Calculated properties

* trigonal Ta2N (P-3m1): DFT-r2SCAN net magnetic moment per f.u. 0.00 μ_B